Task: estimate the r²SCAN with HSE06 band edges result for Oᵢ in monoclinic Ga4 O8 Ti1 (C2/m, monoclinic) (in the growth that favours it most).
Answer: formation energy (EF = Eg/2) 3.05 eV

Task: estimate the r²SCAN+rVV10 result for C18H14O (P-1).
Answer: cell volume per atom 8.9 Å³ per atom